DFT results

PBEsol+U predicts that Ca3Ru2O7 (Cmc21) (remark: signs depend on the cell's orientation) has a piezoelectric strain coefficient (d34) of 0.4 pC/N and a piezoelectric strain coefficient (d36) of 0.3 pC/N.